At the GGA-PBEsol level, Hf5Si3 [P6_3/mcm] shows a unit-cell volume (16 atoms) of 288.0 Å³.
According to r2SCAN meta-GGA, NaPt3O6 [Cmmm] has a unit-cell volume of 231.2 Å³ and a number of atoms in the cell of 20.
According to r2SCAN meta-GGA, La2Ag2GeSi [P3m1] has a cell volume V of 143.2 Å³ and a number of atoms in the cell of 6.
At the r²SCAN+rVV10 level, Cu3HgS8 [R-3] shows a cell volume (hexagonal axes, 36 atoms) of 618.1 Å³ and a volume per atom of 17.17 Å³.
At the r²SCAN+rVV10 level, RbAg2TaSe4 [Ama2] shows a unit cell volume of 949.1 Å³, a number of formula units Z of 4 and a volume per atom of 29.66 Å³.
According to r2SCAN meta-GGA, Sc10Nb6C15 [Im-3m] has a volume of the unit cell of 763.8 Å³ and a number of atoms in the cell of 62.
According to r²SCAN+rVV10, YSCl [Pmmn] has a unit cell volume of 158.9 Å³ and a number of atoms in the cell of 6.
According to PET-OMat-S (machine-learned potential), Rb2TlAlCl6 [P4/mmm] has a volume of the unit cell of 327.5 Å³ and a number of atoms in the cell of 10.
At the r²SCAN+U+rVV10 level, manganese(II) hexafluoroarsenate (Mn(AsF6)2) [P-1] shows a cell volume of 183.6 Å³ and a number of atoms in the cell of 15.
According to r2SCAN meta-GGA, NaAg4Pb2O6 [P31m] has a volume of the conventional unit cell (Z = 1) of 198.4 Å³.
At the r²SCAN+rVV10 level, Cs3LiZnGaSb3 [P-6] shows a cell volume of 328.8 Å³, a number of atoms in the cell of 9 and a volume per atom of 36.53 Å³.
According to r²SCAN+rVV10, Bi2HgTe4 [P6_3mc] has a unit cell volume of 495.7 Å³, a number of atoms in the cell of 14 and a volume per atom of 35.41 Å³.